First-principles data

Compound & Space group & Functional & Result \\
\hline
YCaSb & P4/nmm & rev-vdW-DF2 & DOS within ~0.2 eV of EF 1.022 states/eV per atom \\
copper(III) oxide (Cu2O3) & R-3c & r2SCAN+U & formation energy per atom -0.5 eV per atom \\